{"formula": "Sn3W(PO4)6", "sg": "R3", "xc": "G0W0 with the Bethe-Salpeter equation (from r2SCAN)", "theoretical optical gap by G0W0 and the Bethe-Salpeter equation [eV]": 4.04, "energy of the lowest direct exciton by G0W0 and the Bethe-Salpeter equation [eV]": 4.07, "theoretical binding energy of the exciton that the optical gap counts [eV]": 1.48}
{"formula": "CsNdCdTe3", "sg": "Cmcm", "xc": "G0W0 with the Wannier-Mott model (from r2SCAN)", "remark": "with the binding by the Wannier-Mott model; 4f levels left out", "theoretical optical gap by G0W0 and the Bethe-Salpeter equation [eV]": 2.75, "energy of the lowest direct exciton by G0W0 and the Bethe-Salpeter equation [eV]": 2.79}